Crystal & Method & Interface energy [J/m²] \\
\hline
GaSb(100)–PdGe interface & r²SCAN & 0.536 \\
ZnTe(110)–Pb interface & r²SCAN & 0.25 \\
SnP3 on AlN(10-10) & r²SCAN & 1.85 \\
AlN(0001)–NiAl interface & r²SCAN & 2.23 \\
InP(100)–V$_{3}$Pt interface & r²SCAN & 0.51 \\
Si(110)–ErSi interface, with Te segregation & r²SCAN & 0.91 \\
LaTe on GaSb(001) & r²SCAN & -0.06 \\
4H-SiC(000$\bar{1}$)–HfB$_{2}$ interface & r²SCAN & 1.56 \\
ReO3 on ZnO(000-1) & r²SCAN & 0.86 \\
AlGaSb$_{2}$(001)–Pd$_{5}$B$_{2}$ interface & r²SCAN & -0.02 \\
Si(100)–Cr$_{3}$Si interface, with Ge segregation & r²SCAN & 1.81 \\
ZnS(001)–RhSi interface & r²SCAN & 1.67 \\
ErSb on AlSb(110) & r²SCAN & 0.439 \\
Ga$_{2}$AsP(001)–Ca$_{3}$Au interface & r²SCAN & -1.49 \\
O-terminated diamond(111)–NbNi$_{3}$ interface & r²SCAN & -3.99 \\
AlSb(001)–Au$_{2}$Ga interface & r²SCAN & 0.35 \\